First-principles data

1. Fe3B7O13I [F-43c]: r2SCAN+U energy above the convex hull 6 meV/atom, volumetric mass density 4.21 g/cm³, heat of formation with spin-orbit effects included -2.330 eV per atom